Simulation summary

PdRh2La4 (I-42d) by r2SCAN -> shear modulus 15.9 GPa, Young's modulus 43.9 GPa, Poisson ratio 0.38, density 7.74 g/cm³, hydrostatic bulk modulus 58.7 GPa, universal anisotropy index 0.82
NdCaNaF6 (P3) by r2SCAN -> shear modulus 44 GPa, Young's modulus 113 GPa
Sr2Co2CP2 (C2/m) by r2SCAN -> shear modulus 50.6 GPa, Young's modulus 125 GPa, Poisson ratio 0.23, density 5.00 g/cm³, hydrostatic bulk modulus 77.1 GPa, universal anisotropy index 0.63
La2CuAu3 (Pmm2) by r2SCAN -> shear modulus 16.5 GPa, Young's modulus 46.4 GPa, Poisson ratio 0.41, density 11 g/cm³, hydrostatic bulk modulus 76.6 GPa, universal anisotropy index 1.2
Al3AuRh2 (P4/mmm) by r2SCAN -> shear modulus 74.0 GPa, Young's modulus 196 GPa, Poisson ratio 0.32, density 9.46 g/cm³, hydrostatic bulk modulus 182 GPa, universal anisotropy index 0.37
sinoite (Si2ON2) by r2SCAN -> shear modulus 102 GPa, Young's modulus 244 GPa, Poisson ratio 0.20, density 2.80 g/cm³, hydrostatic bulk modulus 134 GPa, universal anisotropy index 0.60 [experiment: shear modulus = 92 GPa (ceramic, hot-pressed), Young's modulus = 220 GPa (ceramic, hot-pressed), Poisson's ratio = 0.2 (ceramic, hot pressed with 5 wt% MgO, 99% dense), density = 2.84 g/cm³ (sinoite, calculated from X-ray cell)]
NiCaGe (P4/nmm) by r2SCAN -> shear modulus 38 GPa, Young's modulus 96 GPa
PbFCl-type SrClF by r2SCAN+rVV10 -> shear modulus 29 GPa, Young's modulus 76 GPa
Bi2AuRh (P-3m1) by r2SCAN -> shear modulus 24 GPa, Young's modulus 66 GPa
LiNO3 (R-3c) by r2SCAN -> shear modulus 31.2 GPa, Young's modulus 76.4 GPa, Poisson ratio 0.23, density 2.42 g/cm³, hydrostatic bulk modulus 45.3 GPa, universal anisotropy index 0.57 [experiment: density = 2.4 g/cm³ (298 K), bulk modulus = 40 GPa]
AuPt2Y (I4/mmm) by r2SCAN -> shear modulus 62.2 GPa, Young's modulus 165 GPa, Poisson ratio 0.33, density 15.5 g/cm³, hydrostatic bulk modulus 158 GPa, universal anisotropy index 0.43
InNb5Ta4 (P4/mmm) by r2SCAN -> shear modulus 49.0 GPa, Young's modulus 134 GPa, Poisson ratio 0.37, density 11.8 g/cm³, hydrostatic bulk modulus 174 GPa, universal anisotropy index 0.20
Rb2CrCl5·H2O (Pnma) by r2SCAN+U -> shear modulus 7.1 GPa, Young's modulus 18.2 GPa, Poisson ratio 0.28, density 2.81 g/cm³, hydrostatic bulk modulus 12.3 GPa, universal anisotropy index 2.7
HfTi3N2 (Amm2) by r2SCAN -> shear modulus 112 GPa, Young's modulus 285 GPa, Poisson ratio 0.27, density 7.42 g/cm³, hydrostatic bulk modulus 209 GPa
ZnMnLa2As2O2 (P-4m2) by r2SCAN -> shear modulus 43.4 GPa, Young's modulus 109 GPa, Poisson ratio 0.26, density 6.28 g/cm³, hydrostatic bulk modulus 73.5 GPa, universal anisotropy index 0.31
Ir6TaHfB8 (P-6) by r2SCAN -> shear modulus 114 GPa, Young's modulus 301 GPa
Ir3RuLa2As4 (P-4m2) by r2SCAN -> shear modulus 70.3 GPa, Young's modulus 184 GPa, Poisson ratio 0.31, density 11.2 g/cm³, hydrostatic bulk modulus 162 GPa, universal anisotropy index 0.04
La2Ni3AlSi4 (P-4m2) by r2SCAN -> shear modulus 71.8 GPa, Young's modulus 180 GPa, Poisson ratio 0.26, density 5.91 g/cm³, hydrostatic bulk modulus 123 GPa, universal anisotropy index 0.36
Mn8Ta3Hf (P3m1) by r2SCAN -> shear modulus 103 GPa, Young's modulus 230 GPa, Poisson ratio 0.12, density 11 g/cm³, hydrostatic bulk modulus 99.6 GPa, universal anisotropy index 0.01
AsTeSe4 (C2/m) by r2SCAN+rVV10 -> shear modulus 15 GPa, Young's modulus 39 GPa
CuPt2 (C2/m) by r2SCAN -> shear modulus 80 GPa, Young's modulus 217 GPa
GaAg2BSe4 (I-4) by r2SCAN -> shear modulus 15 GPa, Young's modulus 43 GPa
AgLaTe2 (P2_1/c) by r2SCAN -> shear modulus 21 GPa, Young's modulus 55 GPa
BiRbSiS4 (P2_1/c) by r2SCAN+rVV10 -> shear modulus 15.4 GPa, Young's modulus 38.1 GPa, Poisson ratio 0.24, density 4.08 g/cm³, hydrostatic bulk modulus 23.6 GPa, universal anisotropy index 0.91 [experiment: BiRbSiS4 (monoclinic): density = 4.015 g/cm³ (153 K, X-ray density)]